Within SevenNet-l3i5 (machine-learned potential), monoclinic Al7NiCo4Pt2 (space group #6) is found to have a unit cell volume of 176.1 Å³ and a number of atoms in the cell of 14.
Within r²SCAN, hexagonal CuLi2P (space group #194) is found to have a unit cell volume of 107.0 Å³, a number of atoms in the cell of 8 and a volume per atom of 13.37 Å³.
Within rev-vdW-DF2, tetragonal scheelite VBiO4 (space group #88) is found to have a unit cell volume of 308.6 Å³, a number of atoms in the cell of 24 and a volume per atom of 12.86 Å³.
rhombohedral Hg2NBr (space group #160) was studied in PBE+D4, where its unit cell volume (hexagonal axes, 12 atoms) equals 293.2 Å³.
Within PET-OMAD-S (machine-learned potential), trigonal Ga2InN2Sb (space group #156) is found to have a unit cell volume (6 atoms) of 100.9 Å³ and a volume per atom of 16.82 Å³.
Within HSE03, orthorhombic ordered Ga0.25In0.75P (space group #31) is found to have a unit cell volume (16 atoms) of 389.4 Å³.
Within PET-MAD-S 1.6 (machine-learned potential), cubic K2SF6 (space group #225) is found to have a unit cell volume (Z = 4) of 535.6 Å³.
orthorhombic LaIBr2 (space group #36) was studied in optB86b-vdW, where its unit cell volume (16 atoms) equals 543.6 Å³.
trigonal Ni3CsSe2S2 (space group #164) was studied in PBE, where its unit cell volume equals 207.1 Å³, its number of atoms in the cell equals 8 and its volume per atom equals 25.89 Å³.
hexagonal BaZrSe3 (space group P63/mmc) was studied in r2SCAN+rVV10, where its unit cell volume (10 atoms) equals 283.3 Å³.
orthorhombic Sc5As2Se (space group #62) was studied in r2SCAN+rVV10, where its unit cell volume equals 621.8 Å³, its number of formula units Z equals 4 and its volume per atom equals 19.43 Å³.
monoclinic Ga3AlO6 (space group #8) was studied in r²SCAN, where its unit cell volume equals 206.5 Å³ and its number of formula units Z equals 2.
Within CHGNet 0.3.0 (machine-learned potential), cubic Ti (space group #225) is found to have a unit cell volume (4 atoms) of 69.74 Å³.
Within HSE06, orthorhombic InNb8 (space group #69) is found to have a unit cell volume (Z = 4) of 655.2 Å³.
In (space group I41/amd) was studied in PBE, where its unit cell volume (4 atoms) equals 114.8 Å³.
Within r²SCAN, monoclinic RuKCsF6 (space group #8) is found to have a unit cell volume of 309.4 Å³ and a number of formula units Z of 2.
Within r²SCAN, orthorhombic Ga3PdBa2 (space group #25) is found to have a unit cell volume of 168.1 Å³ and a number of formula units Z of 1.
Within r2SCAN+rVV10, Sr(BF4)2 (space group I4/m) is found to have a unit cell volume (22 atoms) of 338.4 Å³.
Within RPBE, tetragonal CuCdO2 (space group #123) is found to have a unit cell volume of 49.15 Å³ and a number of atoms in the cell of 4.
Within PET-MAD-S 1.6 (machine-learned potential), MgZn3S4 (space group Amm2) is found to have a unit cell volume (16 atoms) of 325.1 Å³.
Within PBE, orthorhombic Nb2Ta2HfC5 (space group #44) is found to have a unit cell volume of 229.3 Å³ and a number of atoms in the cell of 20.
Within r²SCAN, hexagonal AuScCa (space group #189) is found to have a unit cell volume of 220.3 Å³, a number of atoms in the cell of 9 and a volume per atom of 24.48 Å³.
B1 InSb was studied in r²SCAN, where its unit cell volume (8 atoms) equals 225.5 Å³.
Within r2SCAN+rVV10, Sr3As2F (space group C2/c) is found to have a unit cell volume (Z = 8) of 1329 Å³ and a volume per atom of 27.68 Å³.